| Compound | Symmetry | System | Functional | Remark | Result |
|---|---|---|---|---|---|
| Cs2CuHgCl6 | I4/mmm | - | r²SCAN+U+rVV10 | - | number of electrons in occupied 3p states per Cl atom 5.6; occupied Cl 3p band center relative to the valence band maximum -1.90 eV |
| Ac3TaO7 | Cmcm | - | r²SCAN+rVV10 | - | E_form -3.63 eV/atom |
| BaIn2As2 | P2/m | - | r²SCAN+rVV10 | - | single-crystal elastic constant C44 20.0 GPa; single-crystal elastic constant C55 25.1 GPa; single-crystal elastic constant C66 46.5 GPa; single-crystal elastic constant C15 2.0 GPa; single-crystal elastic constant C25 4.0 GPa; single-crystal elastic constant C35 4.0 GPa |
| Sc in Au | - | - | DFT (r2SCAN) | - | rate of change of γSF with solute content 0.503 mJ/m² per at.%; stacking fault energy at zero solute concentration 32.428 mJ/m²; solute-induced volume change ΔV per solute atom 1.722 Å^3 |
| ZnCoGe2O6 | P-1 | - | r²SCAN+U | - | compression modulus 109 GPa |
| Nb5AlSb2 | I4/mcm | - | DFT (r2SCAN) | - | N(EF) 0.45 per eV per atom |
| NaAsSe3 | P2_1 | - | r²SCAN+rVV10 | - | CBM effective mass 0.27 m_0 |
| AgCo2Se4 | Fd-3m | - | DFT (r2SCAN) | - | G 24.0 GPa; elastic modulus (E) 66.4 GPa; Poisson ratio (ν) 0.38; calculated density 6.72 g/cm³; bulk modulus 92.4 GPa; universal anisotropy 0.02 |
| Bi2Al4O9 | Pbam | v_O defect, Wyckoff site 4g, x = 0.14, y = 0.07, z = 0, growth conditions minimizing the defect's E_form | r²SCAN with HSE06 band edges | further charges may be stable | E_form (EF at midgap) 1.70 eV |
| Ti2Fe2RuIrAl2 | P-4m2 | Mössbauer signal from 99Ru nuclei | DFT (r2SCAN) | - | Ru IS vs. Ru metal -0.09 mm/s |
| SrBi2ZrO6 | R3 | - | DFT-PBEsol | - | E_form -2.24 eV/atom |
| Ni (111)/LaPO4 (010) interface | - | - | r²SCAN+rVV10 with HSE06 band edges | - | φBn 3.53 eV |
| Si0.7Ga0.3O1.85/SiGe interface | - | - | r²SCAN with hybrid band edges | a learned potential made the glass; this method failed its lab check | conduction band lineup (Si0.7Ga0.3O1.85 measured from SiGe) 2.395 eV; valence band lineup (SiGe measured from Si0.7Ga0.3O1.85) 4.782 eV |
| Sr4PtAsO | I4mm | - | r²SCAN+rVV10 | - | mean Bader basin volume V_Bader of Sr 19.8 Å^3; mean Bader basin volume V_Bader of Pt 45.6 Å^3; mean Bader basin volume V_Bader of As 45.5 Å^3; mean Bader basin volume V_Bader of O 15.6 Å^3 |
| Y2Pt4ZnAl3 | P-4m2 | - | DFT-PBEsol | - | spectral reflectance at 589 nm 59.05 %; optical constant n at 589 nm 1.728; 589 nm extinction coefficient 3.072; optical constant n at 193 nm 1.311; 193 nm extinction coefficient 1.768 |
| NiAl (110)/tetragonal zirconia-structured ZrO2 (101) interface | - | - | r²SCAN+rVV10 | this method failed a lab check: a work of adhesion's change between two substrates | reversible work per unit area to separate the interface into two free surfaces 1.02 J m⁻²; effective work of adhesion min(W_sep, 2γ_metal) 1.02 J m⁻²; contact angle 119 degrees |